r2SCAN predicts that rhombohedral FrIF$_{6}$ (R-3) has a formation energy from the elements of -2.02 eV per atom. r2SCAN predicts that orthorhombic HfZnAl$_{4}$ (Cmmm) has a formation energy from the elements of -0.20 eV per atom. r2SCAN gives orthorhombic MnIr$_{6}$Ga$_{5}$ (Cmmm) a formation energy from the elements of -0.48 eV per atom. r2SCAN+rVV10 gives a randomly mixed alloy of Mn$_{0.375}$Mg$_{0.625}$Te (P6$_{3}$mc) a formation energy from the elements of -0.84 eV per atom. r2SCAN gives NaLi3TiS4 (P-43m) a formation energy from the elements of -1.50 eV per atom. MACE-MPA-0 (machine-learned potential) predicts that orthorhombic LaZr$_{2}$Si (Cmcm) has a formation energy from the elements of -0.45 eV per atom. r2SCAN predicts that orthorhombic Hf$_{3}$ZrRu$_{4}$ (Pmmm) has a formation energy from the elements of -0.82 eV per atom. r2SCAN+rVV10 gives Bi2Sb2Te3 (R-3m) a formation energy from the elements of -0.10 eV per atom. r2SCAN gives orthorhombic SrTcO$_{3}$ a formation energy from the elements of -2.43 eV per atom. r2SCAN+rVV10 gives orthorhombic PbYb$_{2}$S$_{4}$ (Pnma) a formation energy from the elements of -1.62 eV per atom. r2SCAN+rVV10 predicts that tetragonal YTe$_{2}$ (P4/nmm) has a formation energy from the elements of -1.38 eV per atom. r2SCAN+rVV10 gives monoclinic C$_{13}$H$_{16}$O$_{5}$ (C2) a formation energy from the elements of -0.30 eV per atom.